Simulation summary

FeAs4 (C2/m) by r2SCAN with spin–orbit coupling (remark: The undoped crystal's own electrons and holes change the coefficient by 10 μV/K or more up to 10¹⁸ per cm³ at 300 K, up to 10¹⁹ at 600 K and up to 10²⁰ at 900 K, and the second set's often at heavier doping and lower temperature too. Those values hang on the gap, and on giving electrons and holes the same relaxation time. r2SCAN usually makes a gap too narrow. HSE06 gives these bands a gap of 0.66 eV) → smallest principal value of intrinsic σ/τ at 300 K 0.0073 ×10¹⁸ per Ω m s, smallest principal value of intrinsic σ/τ at 600 K 0.20 ×10¹⁸ per Ω m s, smallest principal value of intrinsic σ/τ at 900 K 1.0 ×10¹⁸ per Ω m s
Cd2BeO3 (Cmc21) by r2SCAN with spin–orbit coupling (remark: The undoped crystal's own electrons and holes change the coefficient by 10 μV/K or more up to 10¹⁸ per cm³ at 900 K, and the second set's often at heavier doping and lower temperature too. Those values hang on the gap, and on giving electrons and holes the same relaxation time. r2SCAN usually makes a gap too narrow. HSE06 gives these bands a gap of 2.15 eV) → undoped electrical conductivity over relaxation time along the a axis at 900 K 0.0074 ×10¹⁸ per Ω m s, b-axis electrical conductivity per relaxation time σ/τ of the undoped material at 900 K 0.0079 ×10¹⁸ per Ω m s, undoped electrical conductivity over relaxation time along the c axis at 900 K 0.0080 ×10¹⁸ per Ω m s
orthorhombic dicalcium silicide (Pnma, #62) by HSE06 with spin–orbit coupling → ratio of electrical conductivity to relaxation time at 600 K without doping 0.0046 ×10¹⁸ per Ω m s, ratio of electrical conductivity to relaxation time at 900 K without doping 0.085 ×10¹⁸ per Ω m s
LaTiAsO₂ (Cmcm, #63) by r2SCAN with spin–orbit coupling (remark: The undoped crystal's own electrons and holes change the coefficient by 10 μV/K or more up to 10¹⁹ per cm³ at 300 K, up to 10²⁰ at 600 K and up to 10²⁰ at 900 K, and the second set's often at heavier doping and lower temperature too. Those values, of which some even have their sign reversed, hang on the overlap, and on giving electrons and holes the same relaxation time. r2SCAN can close a real gap. HSE06 gives these bands a gap of 0.04 eV) → undoped electrical conductivity over relaxation time along the a axis at 300 K 5.6 ×10¹⁸ per Ω m s, undoped electrical conductivity over relaxation time along the a axis at 600 K 10 ×10¹⁸ per Ω m s, undoped electrical conductivity over relaxation time along the a axis at 900 K 17 ×10¹⁸ per Ω m s, b-axis electrical conductivity per relaxation time σ/τ of the undoped material at 300 K 0.27 ×10¹⁸ per Ω m s, b-axis electrical conductivity per relaxation time σ/τ of the undoped material at 600 K 0.39 ×10¹⁸ per Ω m s, b-axis electrical conductivity per relaxation time σ/τ of the undoped material at 900 K 0.48 ×10¹⁸ per Ω m s
Li₂ZnSn (Fm3̄m, #225) by HSE06 with spin–orbit coupling → ratio of electrical conductivity to relaxation time at 300 K without doping 990 ×10¹⁸ per Ω m s, ratio of electrical conductivity to relaxation time at 600 K without doping 990 ×10¹⁸ per Ω m s, ratio of electrical conductivity to relaxation time at 900 K without doping 990 ×10¹⁸ per Ω m s
Ca₂NbN₃ (C2/c, #15) by r2SCAN with spin–orbit coupling → conductivity-to-relaxation-time ratio (undoped, most conductive direction, 900 K) 0.0017 ×10¹⁸ per Ω m s, second-largest eigenvalue of the σ/τ tensor at zero doping and 900 K 0.00053 ×10¹⁸ per Ω m s, smallest principal value of intrinsic σ/τ at 900 K 0.00052 ×10¹⁸ per Ω m s
Ta₂NiSe₇ (C2/m, #12) by HSE06 with spin–orbit coupling → smallest principal value of intrinsic σ/τ at 300 K 6.6 ×10¹⁸ per Ω m s, smallest principal value of intrinsic σ/τ at 600 K 6.0 ×10¹⁸ per Ω m s, smallest principal value of intrinsic σ/τ at 900 K 5.8 ×10¹⁸ per Ω m s
α-silver antimony disulfide (C2/c, #15) by r2SCAN with spin–orbit coupling → conductivity-to-relaxation-time ratio (undoped, most conductive direction, 900 K) 0.0010 ×10¹⁸ per Ω m s, second-largest eigenvalue of the σ/τ tensor at zero doping and 900 K 0.00099 ×10¹⁸ per Ω m s, smallest principal value of intrinsic σ/τ at 900 K 0.00023 ×10¹⁸ per Ω m s
Ca2GaGeP (P21/m) by r2SCAN with spin–orbit coupling (remark: The undoped crystal's own electrons and holes change the coefficient by 10 μV/K or more up to 10¹⁹ per cm³ at 300 K, up to 10¹⁹ at 600 K and up to 10²⁰ at 900 K, and the second set's often at heavier doping and lower temperature too. Those values hang on the gap, and on giving electrons and holes the same relaxation time. r2SCAN usually makes a gap too narrow. HSE06 gives these bands a gap of 0.34 eV) → ratio of electrical conductivity to relaxation time at 300 K without doping 0.63 ×10¹⁸ per Ω m s, ratio of electrical conductivity to relaxation time at 600 K without doping 3.3 ×10¹⁸ per Ω m s, ratio of electrical conductivity to relaxation time at 900 K without doping 7.2 ×10¹⁸ per Ω m s
K2CdPb (Cmcm) by r2SCAN with spin–orbit coupling (remark: The undoped crystal's own electrons and holes change the coefficient by 10 μV/K or more up to 10¹⁸ per cm³ at 300 K, up to 10²⁰ at 600 K and up to 10²⁰ at 900 K, and the second set's often at heavier doping and lower temperature too. Those values, of which some even have their sign reversed, hang on the gap, and on giving electrons and holes the same relaxation time. r2SCAN usually makes a gap too narrow. HSE06 gives these bands a gap of 0.36 eV) → ratio of electrical conductivity to relaxation time at 300 K without doping 0.042 ×10¹⁸ per Ω m s, ratio of electrical conductivity to relaxation time at 600 K without doping 1.2 ×10¹⁸ per Ω m s, ratio of electrical conductivity to relaxation time at 900 K without doping 4.4 ×10¹⁸ per Ω m s
Ag₅PTe₂S₄ (Amm2, #38) by r2SCAN with spin–orbit coupling (remark: The undoped crystal's own electrons and holes change the coefficient by 10 μV/K or more up to 10²⁰ per cm³ at 300 K, up to 10²¹ at 600 K and up to 10²¹ at 900 K, and the second set's often at heavier doping and lower temperature too. Those values, of which some even have their sign reversed, hang on the overlap, and on giving electrons and holes the same relaxation time. r2SCAN can close a real gap. HSE06 gives these bands a gap of 0.16 eV) → undoped electrical conductivity over relaxation time along the c axis at 300 K 32 ×10¹⁸ per Ω m s, undoped electrical conductivity over relaxation time along the c axis at 600 K 65 ×10¹⁸ per Ω m s, undoped electrical conductivity over relaxation time along the c axis at 900 K 100 ×10¹⁸ per Ω m s
CuGa₃P₂Se₂ (P4̄m2, #115) by r2SCAN with spin–orbit coupling (remark: The undoped crystal's own electrons and holes change the coefficient by 10 μV/K or more up to 10¹⁹ per cm³ at 900 K, and the second set's often at heavier doping and lower temperature too. Those values hang on the gap, and on giving electrons and holes the same relaxation time. r2SCAN usually makes a gap too narrow. HSE06 gives these bands a gap of 1.53 eV) → undoped electrical conductivity over relaxation time along the a axis at 600 K 0.0022 ×10¹⁸ per Ω m s, undoped electrical conductivity over relaxation time along the a axis at 900 K 0.070 ×10¹⁸ per Ω m s, undoped electrical conductivity over relaxation time along the c axis at 600 K 0.0016 ×10¹⁸ per Ω m s, undoped electrical conductivity over relaxation time along the c axis at 900 K 0.045 ×10¹⁸ per Ω m s
As2Te5 (C2/m) by HSE06 with spin–orbit coupling → conductivity-to-relaxation-time ratio (undoped, most conductive direction, 300 K) 7.3 ×10¹⁸ per Ω m s, conductivity-to-relaxation-time ratio (undoped, most conductive direction, 600 K) 10 ×10¹⁸ per Ω m s, conductivity-to-relaxation-time ratio (undoped, most conductive direction, 900 K) 17 ×10¹⁸ per Ω m s, second-largest eigenvalue of the σ/τ tensor at zero doping and 300 K 6.2 ×10¹⁸ per Ω m s, second-largest eigenvalue of the σ/τ tensor at zero doping and 600 K 9.8 ×10¹⁸ per Ω m s, second-largest eigenvalue of the σ/τ tensor at zero doping and 900 K 13 ×10¹⁸ per Ω m s
AgTeSe3 (C2/m) by r2SCAN with spin–orbit coupling (remark: The undoped crystal's own electrons and holes change the coefficient by 10 μV/K or more up to 10²⁰ per cm³ at 300 K, up to 10²⁰ at 600 K and up to 10²¹ at 900 K, and the second set's often at heavier doping and lower temperature too. Those values, of which some even have their sign reversed, hang on the overlap, and on giving electrons and holes the same relaxation time. r2SCAN can close a real gap. HSE06 gives these bands a gap of 0.16 eV) → conductivity-to-relaxation-time ratio (undoped, most conductive direction, 300 K) 14 ×10¹⁸ per Ω m s, conductivity-to-relaxation-time ratio (undoped, most conductive direction, 600 K) 24 ×10¹⁸ per Ω m s, conductivity-to-relaxation-time ratio (undoped, most conductive direction, 900 K) 34 ×10¹⁸ per Ω m s, second-largest eigenvalue of the σ/τ tensor at zero doping and 300 K 6.1 ×10¹⁸ per Ω m s, second-largest eigenvalue of the σ/τ tensor at zero doping and 600 K 9.8 ×10¹⁸ per Ω m s, second-largest eigenvalue of the σ/τ tensor at zero doping and 900 K 12 ×10¹⁸ per Ω m s
ordered AgGaTe₀.₅Se₁.₅ (C2, #5) by r2SCAN with spin–orbit coupling (remark: The undoped crystal's own electrons and holes change the coefficient by 10 μV/K or more up to 10¹⁸ per cm³ at 900 K, and the second set's often at heavier doping and lower temperature too. Those values hang on the gap, and on giving electrons and holes the same relaxation time. r2SCAN usually makes a gap too narrow. HSE06 gives these bands a gap of 1.29 eV) → conductivity-to-relaxation-time ratio (undoped, most conductive direction, 600 K) 0.0017 ×10¹⁸ per Ω m s, conductivity-to-relaxation-time ratio (undoped, most conductive direction, 900 K) 0.043 ×10¹⁸ per Ω m s, second-largest eigenvalue of the σ/τ tensor at zero doping and 600 K 0.0015 ×10¹⁸ per Ω m s, second-largest eigenvalue of the σ/τ tensor at zero doping and 900 K 0.040 ×10¹⁸ per Ω m s, smallest principal value of intrinsic σ/τ at 600 K 0.0014 ×10¹⁸ per Ω m s, smallest principal value of intrinsic σ/τ at 900 K 0.037 ×10¹⁸ per Ω m s
CuP2 (P21/c) by r2SCAN with spin–orbit coupling (remark: The undoped crystal's own electrons and holes change the coefficient by 10 μV/K or more up to 10¹⁸ per cm³ at 900 K, and the second set's often at heavier doping and lower temperature too. Those values hang on the gap, and on giving electrons and holes the same relaxation time. r2SCAN usually makes a gap too narrow. HSE06 gives these bands a gap of 1.52 eV) → conductivity-to-relaxation-time ratio (undoped, most conductive direction, 600 K) 0.0011 ×10¹⁸ per Ω m s, conductivity-to-relaxation-time ratio (undoped, most conductive direction, 900 K) 0.051 ×10¹⁸ per Ω m s, second-largest eigenvalue of the σ/τ tensor at zero doping and 600 K 0.00095 ×10¹⁸ per Ω m s, second-largest eigenvalue of the σ/τ tensor at zero doping and 900 K 0.044 ×10¹⁸ per Ω m s, smallest principal value of intrinsic σ/τ at 600 K 0.00073 ×10¹⁸ per Ω m s, smallest principal value of intrinsic σ/τ at 900 K 0.031 ×10¹⁸ per Ω m s
Au₇P₁₀I (P3̄1m, #162) by r2SCAN with spin–orbit coupling (remark: The undoped crystal's own electrons and holes change the coefficient by 10 μV/K or more up to 10¹⁸ per cm³ at 600 K and up to 10¹⁹ at 900 K, and the second set's often at heavier doping and lower temperature too. Those values, of which some even have their sign reversed, hang on the gap, and on giving electrons and holes the same relaxation time. r2SCAN usually makes a gap too narrow. HSE06 gives these bands a gap of 0.83 eV) → undoped electrical conductivity over relaxation time along the a axis at 300 K 5.6e-05 ×10¹⁸ per Ω m s, undoped electrical conductivity over relaxation time along the a axis at 600 K 0.035 ×10¹⁸ per Ω m s, undoped electrical conductivity over relaxation time along the a axis at 900 K 0.36 ×10¹⁸ per Ω m s, undoped electrical conductivity over relaxation time along the c axis at 300 K 5.6e-05 ×10¹⁸ per Ω m s, undoped electrical conductivity over relaxation time along the c axis at 600 K 0.037 ×10¹⁸ per Ω m s, undoped electrical conductivity over relaxation time along the c axis at 900 K 0.41 ×10¹⁸ per Ω m s
ordered GaSb₀.₁₂₅As₀.₈₇₅ (F4̄3m, #216) by HSE06 with spin–orbit coupling → ratio of electrical conductivity to relaxation time at 600 K without doping 0.00092 ×10¹⁸ per Ω m s, ratio of electrical conductivity to relaxation time at 900 K without doping 0.024 ×10¹⁸ per Ω m s
Sn₃SeS₃ (P2₁/m, #11) by HSE06 with spin–orbit coupling → smallest principal value of intrinsic σ/τ at 300 K 0.012 ×10¹⁸ per Ω m s, smallest principal value of intrinsic σ/τ at 600 K 0.22 ×10¹⁸ per Ω m s, smallest principal value of intrinsic σ/τ at 900 K 0.79 ×10¹⁸ per Ω m s
ordered Sn₀.₅Si₀.₅Se₂ (P4̄2c, #112) by HSE06 with spin–orbit coupling → undoped electrical conductivity over relaxation time along the a axis at 900 K 0.0063 ×10¹⁸ per Ω m s, undoped electrical conductivity over relaxation time along the c axis at 900 K 0.0065 ×10¹⁸ per Ω m s
yttrium(III) nitride (P6₃/mmc, #194) by HSE06 with spin–orbit coupling → undoped electrical conductivity over relaxation time along the a axis at 900 K 8.9e-05 ×10¹⁸ per Ω m s, undoped electrical conductivity over relaxation time along the c axis at 900 K 0.00031 ×10¹⁸ per Ω m s
ordered YAgTe₀.₅Se₁.₅ (Cm, #8) by r2SCAN with spin–orbit coupling → conductivity-to-relaxation-time ratio (undoped, most conductive direction, 600 K) 0.00011 ×10¹⁸ per Ω m s, conductivity-to-relaxation-time ratio (undoped, most conductive direction, 900 K) 0.0070 ×10¹⁸ per Ω m s, second-largest eigenvalue of the σ/τ tensor at zero doping and 600 K 9.4e-05 ×10¹⁸ per Ω m s, second-largest eigenvalue of the σ/τ tensor at zero doping and 900 K 0.0056 ×10¹⁸ per Ω m s, smallest principal value of intrinsic σ/τ at 600 K 5.8e-05 ×10¹⁸ per Ω m s, smallest principal value of intrinsic σ/τ at 900 K 0.0033 ×10¹⁸ per Ω m s
rhombohedral silver antimony ditelluride by HSE06 with spin–orbit coupling → undoped electrical conductivity over relaxation time along the a axis at 300 K 55 ×10¹⁸ per Ω m s, undoped electrical conductivity over relaxation time along the a axis at 600 K 70 ×10¹⁸ per Ω m s, undoped electrical conductivity over relaxation time along the a axis at 900 K 88 ×10¹⁸ per Ω m s, undoped electrical conductivity over relaxation time along the c axis at 300 K 55 ×10¹⁸ per Ω m s, undoped electrical conductivity over relaxation time along the c axis at 600 K 70 ×10¹⁸ per Ω m s, undoped electrical conductivity over relaxation time along the c axis at 900 K 89 ×10¹⁸ per Ω m s
LaNb₇O₁₂ (P2₁/c, #14) by r2SCAN with spin–orbit coupling (remark: The undoped crystal's own electrons and holes change the coefficient by 10 μV/K or more up to 10¹⁹ per cm³ at 600 K and up to 10²⁰ at 900 K, and the second set's often at heavier doping and lower temperature too. Those values hang on the gap, and on giving electrons and holes the same relaxation time. r2SCAN usually makes a gap too narrow. In the DFT code and without spin-orbit coupling, HSE06 gives these bands a gap of 1.21 eV) → smallest principal value of intrinsic σ/τ at 300 K 1.3e-05 ×10¹⁸ per Ω m s, smallest principal value of intrinsic σ/τ at 600 K 0.0088 ×10¹⁸ per Ω m s, smallest principal value of intrinsic σ/τ at 900 K 0.077 ×10¹⁸ per Ω m s
BaCu₃InS₄ (Ama2, #40) by r2SCAN with spin–orbit coupling (remark: The undoped crystal's own electrons and holes change the coefficient by 10 μV/K or more up to 10¹⁸ per cm³ at 900 K, and the second set's often at heavier doping and lower temperature too. Those values hang on the gap, and on giving electrons and holes the same relaxation time. r2SCAN usually makes a gap too narrow. HSE06 gives these bands a gap of 2.03 eV) → undoped electrical conductivity over relaxation time along the a axis at 600 K 0.00012 ×10¹⁸ per Ω m s, undoped electrical conductivity over relaxation time along the a axis at 900 K 0.0088 ×10¹⁸ per Ω m s, b-axis electrical conductivity per relaxation time σ/τ of the undoped material at 600 K 6.1e-05 ×10¹⁸ per Ω m s, b-axis electrical conductivity per relaxation time σ/τ of the undoped material at 900 K 0.0044 ×10¹⁸ per Ω m s, undoped electrical conductivity over relaxation time along the c axis at 600 K 9.8e-05 ×10¹⁸ per Ω m s, undoped electrical conductivity over relaxation time along the c axis at 900 K 0.0072 ×10¹⁸ per Ω m s
Ba₂MgAsP (Cmc2₁, #36) by HSE06 with spin–orbit coupling → undoped electrical conductivity over relaxation time along the a axis at 900 K 0.0020 ×10¹⁸ per Ω m s, b-axis electrical conductivity per relaxation time σ/τ of the undoped material at 900 K 0.00041 ×10¹⁸ per Ω m s, undoped electrical conductivity over relaxation time along the c axis at 900 K 0.00072 ×10¹⁸ per Ω m s
caesium lead bromide (P4/mbm, #127) by r2SCAN with spin–orbit coupling → ratio of electrical conductivity to relaxation time at 600 K without doping 4e-05 ×10¹⁸ per Ω m s, ratio of electrical conductivity to relaxation time at 900 K without doping 0.0026 ×10¹⁸ per Ω m s
tetradymite (Bi2Te2S) (R-3m) by HSE06 with spin–orbit coupling → ratio of electrical conductivity to relaxation time at 300 K without doping 0.032 ×10¹⁸ per Ω m s, ratio of electrical conductivity to relaxation time at 600 K without doping 0.56 ×10¹⁸ per Ω m s, ratio of electrical conductivity to relaxation time at 900 K without doping 1.9 ×10¹⁸ per Ω m s
Tm₂CdGe₂ (P4/mbm, #127) by r2SCAN with spin–orbit coupling (remark: The undoped crystal's own electrons and holes change the coefficient by 10 μV/K or more up to 10²¹ per cm³ at 300 K, up to 10²¹ at 600 K and up to 10²¹ at 900 K, and the second set's often at heavier doping and lower temperature too. Those values, of which some even have their sign reversed, hang on the overlap, and on giving electrons and holes the same relaxation time. r2SCAN can close a real gap. In the DFT code and without spin-orbit coupling, HSE06 gives these bands no gap) → undoped electrical conductivity over relaxation time along the a axis at 300 K 170 ×10¹⁸ per Ω m s, undoped electrical conductivity over relaxation time along the a axis at 600 K 170 ×10¹⁸ per Ω m s, undoped electrical conductivity over relaxation time along the a axis at 900 K 170 ×10¹⁸ per Ω m s, undoped electrical conductivity over relaxation time along the c axis at 300 K 250 ×10¹⁸ per Ω m s, undoped electrical conductivity over relaxation time along the c axis at 600 K 250 ×10¹⁸ per Ω m s, undoped electrical conductivity over relaxation time along the c axis at 900 K 240 ×10¹⁸ per Ω m s
LiGaRh4O8 (F-43m) by r2SCAN with spin–orbit coupling (remark: The undoped crystal's own electrons and holes change the coefficient by 10 μV/K or more up to 10¹⁹ per cm³ at 900 K, and the second set's often at heavier doping and lower temperature too. Those values, of which some even have their sign reversed, hang on the gap, and on giving electrons and holes the same relaxation time. r2SCAN usually makes a gap too narrow. HSE06 gives these bands a gap of 2.67 eV; The holes are so heavy that they may hop rather than move in bands, which the calculation assumes) → ratio of electrical conductivity to relaxation time at 900 K without doping 0.021 ×10¹⁸ per Ω m s
ordered GeSe₀.₅S₀.₅ (R3m, #160) by HSE06 with spin–orbit coupling → undoped electrical conductivity over relaxation time along the a axis at 300 K 9.2e-06 ×10¹⁸ per Ω m s, undoped electrical conductivity over relaxation time along the a axis at 600 K 0.014 ×10¹⁸ per Ω m s, undoped electrical conductivity over relaxation time along the a axis at 900 K 0.20 ×10¹⁸ per Ω m s, undoped electrical conductivity over relaxation time along the c axis at 600 K 0.026 ×10¹⁸ per Ω m s, undoped electrical conductivity over relaxation time along the c axis at 900 K 0.36 ×10¹⁸ per Ω m s
Bi4Te3Se3 (R3m) by r2SCAN with spin–orbit coupling (remark: The undoped crystal's own electrons and holes change the coefficient by 10 μV/K or more up to 10¹⁹ per cm³ at 300 K, up to 10²⁰ at 600 K and up to 10²⁰ at 900 K, and the second set's often at heavier doping and lower temperature too. Those values hang on the gap, and on giving electrons and holes the same relaxation time. r2SCAN usually makes a gap too narrow. HSE06 gives these bands a gap of 0.17 eV) → undoped electrical conductivity over relaxation time along the a axis at 300 K 0.21 ×10¹⁸ per Ω m s, undoped electrical conductivity over relaxation time along the a axis at 600 K 1.7 ×10¹⁸ per Ω m s, undoped electrical conductivity over relaxation time along the a axis at 900 K 3.9 ×10¹⁸ per Ω m s